According to DFT (PBEsol), SiPb in I$\bar{4}$m2 has a volume of the unit cell of 93.72 Å³ and a number of formula units Z of 2. At the HSE06+D3 level, SnTe in Pnma shows a volume of the unit cell (8 atoms) of 236.3 Å³ and a volume per atom of 29.54 Å³. According to r2SCAN meta-GGA, BaSr$_{2}$Fe$_{2}$Si$_{4}$O$_{14}$ in C2 has a volume of the unit cell of 587.6 Å³ and a number of atoms in the cell of 46. According to r²SCAN+SOC, Ag$_{3}$Au in P6$_{3}$/mmc has a volume of the unit cell (8 atoms) of 138.5 Å³. At the DFT-LDA level, rock-salt InAs in Fm-3m shows a volume of the unit cell of 176.7 Å³ and a number of formula units Z of 4. According to r2SCAN meta-GGA, SrCa$_{3}$Pd$_{4}$Cu$_{2}$Ge$_{6}$ in Cm has a volume of the unit cell of 631.9 Å³ and a number of atoms in the cell of 32. At the r²SCAN+D3(BJ) level, delafossite AgScO$_{2}$ shows a volume of the unit cell (hexagonal axes, 12 atoms) of 163.4 Å³. At the r2SCAN meta-GGA level, MoCu$_{6}$ in R$\bar{3}$ shows a volume of the unit cell (hexagonal axes) of 255.2 Å³ and a number of atoms in the cell of 21. According to optB88-vdW, ZrTe$_{2}$ in P$\bar{3}$m1 has a volume of the unit cell of 92.46 Å³ and a number of formula units Z of 1. At the AM05 level, Mg6La4CuAg in Fmm2 shows a volume of the unit cell of 1229 Å³ and a number of formula units Z of 4. At the SevenNet-0 (machine-learned potential) level, CdHgSeTe in P3m1 shows a volume of the unit cell of 134.6 Å³, a number of atoms in the cell of 4 and a volume per atom of 33.66 Å³. At the HISS level, ZrFeP in Pnma shows a volume of the unit cell (Z = 4) of 161.6 Å³.